WSO$_2$ [P4/mmm, #123] by SOGGA -> unit cell volume 67.52 Å³, number of atoms in the cell 4
Hf-Mn-Co compound Hf$_3$Mn$_2$Co [Pmmm, #47] by r2SCAN -> unit cell volume (12 atoms) 194.3 Å³
Pr-Ni-Ga compound PrNiGa$_2$ [Cmmm, #65] by r2SCAN -> unit cell volume 306.7 Å³, number of atoms in the cell 16
WMo$_3$S$_7$Se [P3m1, #156] by GFN1-xTB (tight binding) (remark: doubtful: it relaxed to a cell whose proportions differ from the given one's by over 8%) -> conventional cell volume (12 atoms) 213.0 Å³, volume per atom 17.75 Å³
silver indium selenide AgIn$_5$Se$_8$ [P-42m, #111] by r2SCAN -> volume of the conventional unit cell 407.4 Å³, number of formula units Z 1, volume per atom 29.10 Å³
CaFeGe2 [Cmcm] by PBEsol -> volume of the conventional unit cell 293.7 Å³, number of atoms in the cell 16, volume per atom 18.36 Å³
BaSr$_2$Fe$_2$SnO$_9$ [P-3m1, #164] by HSE06 -> cell volume V 184.3 Å³, number of formula units Z 1
hafnium cobalt silicide Hf$_6$CoSi$_3$ [Immm, #71] by r2SCAN -> unit cell volume 713.2 Å³, number of formula units Z 4
BiAsSe$_2$ [P3m1, #156] by vdW-DF-cx -> unit-cell volume (Z = 3) 322.0 Å³
AgSe$_6$Br$_2$ [P-1, #2] by r2SCAN+rVV10 -> volume of the conventional unit cell 239.9 Å³, number of atoms in the cell 9, volume per atom 26.66 Å³
CdZnGe2Bi4 [I-4] by HSE06 -> unit cell volume (16 atoms) 531.9 Å³, volume per atom 33.24 Å³
barium strontium zinc bromide Ba$_3$SrZn$_3$Br$_{14}$ [P31m, #157] by r2SCAN -> conventional cell volume (Z = 1) 640.4 Å³
monoclinic InAlGa2P3As [No. 6] by r2SCAN-L -> unit cell volume 178.1 Å³, number of formula units Z 1
rubidium lanthanum copper fluoride Rb$_2$LaCu$_3$F$_{12}$ [R-3m, #166] by r2SCAN -> volume of the unit cell (hexagonal axes, 54 atoms) 797.6 Å³
ScCrB4 [Cmmm] by r2SCAN -> volume of the conventional unit cell 215.8 Å³, number of atoms in the cell 24
Zr5Sn3B [P63/mcm] by r2SCAN -> unit cell volume 369.2 Å³, number of atoms in the cell 18
Hf$_4$Si$_2$CN [P-3m1, #164] by r2SCAN -> cell volume 120.8 Å³, number of atoms in the cell 8
Tl2CdSe2 [P-4m2] by r2SCAN+rVV10 -> volume of the unit cell (Z = 1) 143.6 Å³, volume per atom 28.71 Å³
SrCuSF [P4/nmm] by SevenNet-0 (machine-learned potential) -> unit cell volume (Z = 2) 137.1 Å³, volume per atom 17.14 Å³
K-Sr-Au-Bi compound KSr$_2$Au$_3$Bi$_3$ [P6$_3$/mcm, #193] by r2SCAN -> unit cell volume (18 atoms) 561.6 Å³
yttrium rhodium oxide Y$_3$RhO [Cmcm, #63] by r2SCAN -> unit cell volume 406.4 Å³, number of formula units Z 4, volume per atom 20.32 Å³
cubic barium titanium oxide by PBEsol -> unit cell volume 62.70 Å³, number of formula units Z 1
MnAl2O4 spinel [Fd-3m] by PBE0 -> volume of the unit cell (56 atoms) 549.9 Å³
Y4InZn [P4/mmm] by SevenNet-0 (machine-learned potential) -> unit-cell volume (Z = 1) 166.2 Å³
Ni-Au-Cu compound NiAu$_2$Cu [Pmmm, #47] by MACE-MPA-0 (machine-learned potential) -> volume of the unit cell (Z = 1) 59.03 Å³
S$_2$N$_2$ (disulfur dinitride) [P2$_1$/c, #14] by r2SCAN -> conventional cell volume (Z = 2) 141.3 Å³, volume per atom 17.66 Å³
Hf-Au compound HfAu$_2$ [I4/mmm, #139] by PET-OMAD-S (machine-learned potential) -> unit cell volume (6 atoms) 107.5 Å³
Ti-Cu-Zn compound TiCuZn$_2$ [Fm-3m, #225] by r2SCAN -> volume of the unit cell (16 atoms) 218.2 Å³
ordered V$_3$Ge$_{0.5}$Si$_{0.5}$ [Pm-3, #200] by PBE -> volume of the conventional unit cell 105.8 Å³, number of atoms in the cell 8
Cd$_3$Hg$_3$Se$_2$Te$_2$S$_2$ [Cm, #8] by PBEsol -> unit cell volume 697.8 Å³, number of formula units Z 2
AgSnGaF6 [P3] by rVV10 -> unit-cell volume (9 atoms) 124.2 Å³
BaCaAu2Ge2 [P-3m1] by PBE -> volume of the conventional unit cell (6 atoms) 148.5 Å³